Simulation summary

compound & space group & method & result \\
\hline
FeAu(CN)3 & Aem2, No. 39 & r2SCAN & volume of the conventional unit cell (Z = 4) 586.9 Å³ \\
IrRuNi2Cu4Al8 & Immm, No. 71 & PBE & volume of the conventional unit cell (32 atoms) 419.3 Å³ \\